DFT results

We ran r2SCAN on SnGe3O7 (C2) and found that its unit cell volume is 264.1 Å³ and its number of atoms in the cell is 22.
We ran optB86b-vdW on rhombohedral Ag$_{5}$IO$_{6}$ (R-3c) and found that its unit cell volume (hexagonal axes) is 985.7 Å³ and its number of atoms in the cell is 72.
When tetragonal Ca$_{2}$H$_{2}$ClBr (P4mm) is calculated with optB88-vdW, the cell volume V is 107.5 Å³ and the number of atoms in the cell is 6.
We ran r2SCAN+U on monoclinic Dy$_{5}$Mo$_{2}$O$_{12}$ (C2) and found that its unit cell volume (Z = 2) is 500.5 Å³.
When Si-III is calculated with LDA, the unit-cell volume (16 atoms) is 284.8 Å³.
When LaPd3B (Pm-3m) is calculated with PBEsol, the unit cell volume (5 atoms) is 82.17 Å³ and the volume per atom is 16.43 Å³.
When tetragonal Al$_{2}$CS (P-4m2) is calculated with MACE-MPA-0 (machine-learned potential), the volume of the conventional unit cell (Z = 1) is 61.21 Å³ and the volume per atom is 15.30 Å³.
We ran r2SCAN+U on trigonal CsU(AsO$_{4}$)$_{2}$ (P-3m1) and found that its unit cell volume is 245.6 Å³, its number of formula units Z is 1 and its volume per atom is 20.47 Å³.
When monoclinic PbSi$_{3}$ (C2/m) is calculated with PBEsol, the unit cell volume is 385.8 Å³ and the number of formula units Z is 4.
We ran r2SCAN on L12 Fe$_{3}$Ni (remark: doubtful) and found that its unit-cell volume is 46.56 Å³ and its number of atoms in the cell is 4.
When rhombohedral NaCuNiF$_{6}$ (R3) is calculated with r2SCAN+U, the unit cell volume (hexagonal axes, Z = 3) is 322.1 Å³ and the volume per atom is 11.93 Å³.
When monoclinic Cs$_{2}$SrCdBr$_{6}$ (P2$_{1}$/c) is calculated with r2SCAN+rVV10, the unit cell volume (20 atoms) is 729.4 Å³ and the volume per atom is 36.47 Å³.